Simulation summary

At the PBEsol+DMFT level, Ti3N (R-3c) shows a linear specific heat coefficient γ of 9.744 mJ/(mol K²).

According to r2SCAN meta-GGA, tetragonal Ca$_2$RuAuN (P4/mmm) has an E_above_hull of 56 meV/atom, a cohesive energy E$_c$ of 4.43 eV per atom, an electronic density of states at the Fermi level N(E$_F$) of 0.36 per eV per atom, a γ$_{bare}$ of 4.25 mJ/(mol K²), a ρ$_{calc}$ of 6.89 g/cm3 and an E$_{form}$ (SOC) of -0.689 eV per atom.

At the PBEsol+DMFT level, tetragonal WIrRh$_3$Ni$_3$ (P$\bar{4}$m2) shows a linear specific heat coefficient γ of 45.792 mJ/(mol K²).

According to PBEsol+DMFT, hexagonal Zr$_2$MoB$_6$ (P6/mmm) has a linear specific heat coefficient γ of 12.195 mJ/(mol K²).